We ran DFT (r2SCAN) on tetragonal Mn6AlSi (P4/mmm) and found that its reflectance (λ = 450 nm) is 47 %, its reflectance (λ = 550 nm) is 52 %, its reflectance (λ = 633 nm) is 54 % and its reflectance (λ = 650 nm) is 55 %. We ran DFT (r2SCAN) on ScRu3B4 (Cmcm) and found that its average volume of scandium atoms by Bader partitioning is 9.6 Å^3, its average volume of ruthenium atoms by Bader partitioning is 14.4 Å^3 and its average volume of boron atoms by Bader partitioning is 7.8 Å^3. We ran DFT (r2SCAN) on orthorhombic MgRh2P (Pnma) and found that its real relative permittivity (n² − k²) at 633 nm is -0.62 and its ε_2 at 633 nm is 16. When V3P6O20 (C2221) is calculated with hybrid DFT (HSE06), the largest sphere-integrated V moment magnitude is 1.56 μB. When tetragonal VCo3Ga2 (P4/mmm) is calculated with HSEsol, the average volume per atom is 11.1 A^3/atom. When tetragonal LaTiIr (P4/nmm) is calculated with DFT (r2SCAN), the wavelength of the reflectance dip is 550 nm and the reflectivity at the bottom of the spectral dip is 43 %. When orthorhombic CaYCuSeS2 (Cmcm) is calculated with DFT (r2SCAN), the distance between the nearest copper and sulfur atoms is 2.30 Å, the distance between the nearest copper and selenium atoms is 2.47 Å, the distance between the nearest yttrium and sulfur atoms is 2.73 Å and the distance between the nearest calcium and sulfur atoms is 2.93 Å. We ran HSE03 on the (100) face of orthorhombic zinc(II) selenide (Pmmn) (8.0 Å thick film) and found that its E_vac − E_CBM is 3.69 eV. When ZnSe (F-43m) is measured, the surface electron affinity is 4.09 eV (300 K). We ran hybrid DFT (HSE06) on a Cu_i center in a-Ti33.33O66.67 (remark: this method missed its lab check; a learned potential made the glass) and found that its standard deviation over sites of the vertical charge transition level above the VBM, charge +3 to +2 is 0.21 eV, its standard deviation over sites of the vertical charge transition level above the VBM, charge +2 to +1 is 0.22 eV and its standard deviation over sites of the vertical charge transition level above the VBM, charge +1 to +2 is 0.28 eV. When monoclinic SrGeSe3 (C2/m) is calculated with r²SCAN+rVV10, the B/G is 2.09, the longitudinal sound velocity is 3.44 km/s, the sound velocity v_T (shear mode) is 1.86 km/s, the mean sound speed is 2.08 km/s, the Debye temp. is 205 K and the κ_ph,min is 0.44 W m⁻¹ K⁻¹. We ran mBJ on orthorhombic GaAl2As3 (C2221) (remark: doubtful) and found that its average electron effective mass is 0.42 m0. When a F_O center in 2H-copper scandium oxide (under the most favorable growth conditions for the defect) is calculated with r²SCAN with HSE06 band edges (remark: further charges may be stable), the formation energy with the Fermi level at midgap is 2.13 eV.